DFT results

| Formula | Symmetry | Theory | Result |
|---|---|---|---|
| Ba2SeS | R3m | r2SCAN+rVV10 | average volume of barium atoms by Bader partitioning 28.6 Å³; average volume of selenium atoms by Bader partitioning 42.3 Å³; average volume of sulfur atoms by Bader partitioning 37.4 Å³ |
| Ba2Pt3O8 | R-3m | DFT (r2SCAN) | average volume of barium atoms by Bader partitioning 25.6 Å³; average volume of platinum atoms by Bader partitioning 14.1 Å³; average volume of oxygen atoms by Bader partitioning 13.2 Å³ |
| C8H18N2O9 | P2/c | r2SCAN+rVV10 | average volume of carbon atoms by Bader partitioning 6.5 Å³; average volume of hydrogen atoms by Bader partitioning 3.7 Å³; average volume of oxygen atoms by Bader partitioning 17.1 Å³; average volume of nitrogen atoms by Bader partitioning 12.8 Å³ |
| Cu5GeP | P4/mmm | DFT (r2SCAN) | average volume of copper atoms by Bader partitioning 11.8 Å³; average volume of germanium atoms by Bader partitioning 15.9 Å³; average volume of phosphorus atoms by Bader partitioning 15.4 Å³ |
| Mn4Au2CN | P-3m1 | DFT (r2SCAN) | average volume of manganese atoms by Bader partitioning 9.9 Å³; average volume of gold atoms by Bader partitioning 20.7 Å³; average volume of carbon atoms by Bader partitioning 10.7 Å³; average volume of nitrogen atoms by Bader partitioning 10.7 Å³ |
| BaSr3Mg8 | R3m | DFT (r2SCAN) | average volume of barium atoms by Bader partitioning 33.7 Å³; average volume of strontium atoms by Bader partitioning 24.9 Å³; average volume of magnesium atoms by Bader partitioning 34.6 Å³ |
| FePd2 | Immm | DFT (r2SCAN) | average volume of iron atoms by Bader partitioning 10.7 Å³; average volume of palladium atoms by Bader partitioning 16.0 Å³ |
| TlHgScBr6 | P312 | r2SCAN+rVV10 | average volume of thallium atoms by Bader partitioning 32.6 Å³; average volume of mercury atoms by Bader partitioning 21.1 Å³; average volume of scandium atoms by Bader partitioning 10.5 Å³; average volume of bromine atoms by Bader partitioning 38.3 Å³ |
| PdBiAs2 | C2/m | DFT (r2SCAN) | average volume of palladium atoms by Bader partitioning 19.9 Å³; average volume of bismuth atoms by Bader partitioning 24.9 Å³; average volume of arsenic atoms by Bader partitioning 22.0 Å³ |
| Cs3RbOs2O8 | P-3m1 | DFT (r2SCAN) | average volume of cesium atoms by Bader partitioning 36.3 Å³; average volume of rubidium atoms by Bader partitioning 24.2 Å³; average volume of osmium atoms by Bader partitioning 14.6 Å³; average volume of oxygen atoms by Bader partitioning 18.9 Å³ |
| Zr2TiNi3PdAs4 | Pm | DFT (r2SCAN) | average volume of zirconium atoms by Bader partitioning 13.7 Å³; average volume of titanium atoms by Bader partitioning 10.7 Å³; average volume of nickel atoms by Bader partitioning 13.0 Å³; average volume of palladium atoms by Bader partitioning 18.9 Å³; average volume of arsenic atoms by Bader partitioning 20.7 Å³ |
| FeAu3 | P4/mmm | DFT (r2SCAN) | average volume of iron atoms by Bader partitioning 10.9 Å³; average volume of gold atoms by Bader partitioning 18.2 Å³ |